Formula, Space group, Method, Remark, Result
CoSiP2, C2, MACE-MPA-0 (machine-learned potential), -, cell volume V 131.3 Å³; number of formula units Z 2
K3Sc3Te2Se4, P-3m1, r2SCAN+rVV10, -, cell volume V (Z = 1) 332.0 Å³; volume per atom 27.67 Å³
Co3Ni2Si10, C2/m, GFN1-xTB (tight binding), -, cell volume V (Z = 2) 421.9 Å³
Ga3AsBi2, P3m1, DFT-PBEsol, -, cell volume V 171.5 Å³; number of formula units Z 1
GeSb2Se4, R-3m, DFT (LDA), -, cell volume V (hexagonal axes) 487.6 Å³; number of atoms in the cell 21
SnGe3Se4, I4/mmm, PET-OMat-S (machine-learned potential), -, cell volume V (16 atoms) 384.4 Å³
TlF, P2_13, DFT-PBE, -, cell volume V 198.3 Å³; number of atoms in the cell 8; volume per atom 24.79 Å³
RuN, P-62m, DFT-PBEsol, -, cell volume V (6 atoms) 62.77 Å³
Ba3Ca3Bi2SbH3, R32, SevenNet-0 (machine-learned potential), -, "cell volume V (hexagonal axes, 36 atoms) 1091 Å³; volume per atom 30.31 Å³"
BaO2, C2/m, DFT-PBEsol, doubtful: it relaxed to a cell whose proportions differ from the given one's by over 8%, cell volume V (6 atoms) 97.72 Å³
ZrNi3Si8, C222, DFT-PBEsol, -, cell volume V 320.6 Å³; number of atoms in the cell 24; volume per atom 13.36 Å³
MgCd2S2Te, P3m1, DFT-r2SCAN, -, cell volume V 165.9 Å³; number of atoms in the cell 6
orthorhombic PtSi, Pnma, PET-OMAD-S (machine-learned potential), -, cell volume V (8 atoms) 118.9 Å³
InGa2S3, Cm, DFT-r2SCAN, -, cell volume V (Z = 4) 579.6 Å³
VNb2Rh3, P4/mmm, DFT-r2SCAN, -, cell volume V (Z = 1) 89.25 Å³; volume per atom 14.88 Å³
Mo6CuPt, Pm-3, DFT (LDA), -, cell volume V (Z = 1) 115.8 Å³
InGa2As3, I-4m2, PET-OMAD-S (machine-learned potential), -, cell volume V (12 atoms) 294.0 Å³; volume per atom 24.50 Å³
BaSnSb2O8, C2/m, DFT-r2SCAN, -, cell volume V (24 atoms) 396.0 Å³
1T-CrTe2, -, r2SCAN+D3, -, cell volume V 77.13 Å³; number of formula units Z 1
Hf2TaNbGe2, Immm, DFT-HSE06, -, cell volume V 218.9 Å³; number of formula units Z 2
spinel CuCr2Te4, -, DFT-r2SCAN, -, cell volume V (56 atoms) 1406 Å³; volume per atom 25.11 Å³
SnPbSSe, R3m, DFT-PBE, -, cell volume V (hexagonal axes) 329.8 Å³; number of formula units Z 3
calcite-type CdCO3, -, DFT-PBE, -, "cell volume V (hexagonal axes, Z = 6) 361.8 Å³"
NbSe2Br2, C2/m, vdW-DF-cx, -, cell volume V 505.0 Å³; number of atoms in the cell 20